crystal & symmetry & functional & result & lab value \\
\hline
BFeY & P4/nmm & PBEsol+DMFT & linear specific heat coefficient γ 12.306 mJ/(mol K²) & - \\
Br$_{7}$Ce$_{3}$Cl & P3m1 & r2SCAN+rVV10 & E$_{hull}$ 99 meV atom⁻¹; cohesive energy E$_{c}$ 4.36 eV atom⁻¹; density of states at the Fermi energy 1.16 per eV per atom; unenhanced Sommerfeld coefficient γ 30.1 mJ/(mol K²); mass density 4.10 g/cc & - \\
Cu$_{4}$Sc & I4/m & r²SCAN & E$_{hull}$ 32 meV atom⁻¹; cohesive energy E$_{c}$ 4.09 eV atom⁻¹; density of states at the Fermi energy 0.30 per eV per atom; unenhanced Sommerfeld coefficient γ 3.55 mJ/(mol K²); mass density 7.50 g/cc & - \\
S$_{6}$SnTaV & P3m1 & PBEsol+DMFT & linear specific heat coefficient γ 26.001 mJ/(mol K²) & - \\
CuO$_{6}$Ru$_{2}$ & P4$_{2}$/mnm & r²SCAN & entropy of lattice vibrations at 50 K 5.4 J/(mol K); entropy of lattice vibrations at 100 K 29.7 J/(mol K); entropy of lattice vibrations at 200 K 94.5 J/(mol K); entropy of lattice vibrations at 298 K 154.8 J/(mol K); entropy of lattice vibrations at 600 K 288.9 J/(mol K); entropy of lattice vibrations at 1000 K 397.8 J/(mol K) & - \\
LaMn$_{4}$Sn$_{6}$ & I$\bar{4}$2m & r²SCAN & E$_{hull}$ 97 meV atom⁻¹; cohesive energy E$_{c}$ 3.46 eV atom⁻¹; density of states at the Fermi energy 0.67 per eV per atom; unenhanced Sommerfeld coefficient γ 17.4 mJ/(mol K²); mass density 7.22 g/cc; heat of formation with spin-orbit effects included -0.147 eV atom⁻¹ & - \\
BaCuSe$_{3}$Sn & P2$_{1}$/m & r2SCAN+rVV10 & E$_{hull}$ 75 meV atom⁻¹; cohesive energy E$_{c}$ 3.99 eV atom⁻¹; density of states at the Fermi energy 0.50 per eV per atom; unenhanced Sommerfeld coefficient γ 7.08 mJ/(mol K²); mass density 5.80 g/cc; heat of formation with spin-orbit effects included -0.993 eV atom⁻¹ & - \\
CV$_{2}$ & P$\bar{3}$m1 & PBEsol+DMFT & linear specific heat coefficient γ 3.123 mJ/(mol K²) & VC0.5 (alloy, orthorhombic, Pbcn): Sommerfeld coefficient = 2.27 mJ/(mol K²) \\